Within PBEsol, SrYO2Br (space group I4mm) is found to have a unit cell volume of 205.4 Å³ and a number of formula units Z of 2.
Within r2SCAN, La2PtCu3Ge4 (space group P-4m2) is found to have a conventional cell volume of 184.7 Å³ and a number of atoms in the cell of 10.
Within r²SCAN+rVV10, Sc8FeCu2 (space group C2/m) is found to have a unit cell volume of 434.5 Å³ and a number of formula units Z of 2.
Within r2SCAN, AlP (space group P4_2/mnm) is found to have a cell volume of 171.4 Å³, a number of formula units Z of 4 and a volume per atom of 21.42 Å³.
MgNi2Ga (space group P4/mmm) was studied in SevenNet-l3i5 (machine-learned potential), where its conventional cell volume (Z = 1) equals 52.43 Å³ and its volume per atom equals 13.11 Å³.
LiBaGaF6 (space group P-31m) was studied in PET-MAD-S 1.6 (machine-learned potential), where its unit cell volume equals 252.5 Å³ and its number of atoms in the cell equals 18.
Within PET-OMAD-S+D3(BJ) (machine-learned potential), I2Br (space group P1) is found to have a unit cell volume of 215.3 Å³ and a number of formula units Z of 2.
rutile NbO2 (space group P4_2/mnm) was studied in r2SCAN, where its unit cell volume equals 70.56 Å³, its number of formula units Z equals 2 and its volume per atom equals 11.76 Å³.
SrSn5Te6 (space group C2/m) was studied in r²SCAN+rVV10, where its volume of the unit cell (Z = 2) equals 787.4 Å³.
Within rVV10, C12H10N2Te2 (space group P1) is found to have a unit cell volume of 302.7 Å³ and a number of formula units Z of 1.
Within r²SCAN+rVV10, NiPTe (space group P3m1) is found to have a cell volume V (Z = 1) of 54.35 Å³.
Cd4Te3S (space group P-43m) was studied in PBE, where its volume of the unit cell equals 267.9 Å³ and its number of formula units Z equals 1.
Within r2SCAN, Lu3AlN (space group Pm-3m) is found to have a conventional cell volume (5 atoms) of 98.62 Å³.
Within PBE+D3, LiBaBi (space group P-62m) is found to have a unit cell volume of 305.9 Å³, a number of atoms in the cell of 9 and a volume per atom of 33.99 Å³.
Within r2SCAN, CaAgAl (space group P-62m) is found to have a volume of the conventional unit cell (Z = 3) of 199.1 Å³ and a volume per atom of 22.12 Å³.
TiNbN2 (space group I4_1/amd) was studied in MACE-MPA-0 (machine-learned potential), where its conventional cell volume (Z = 4) equals 163.8 Å³.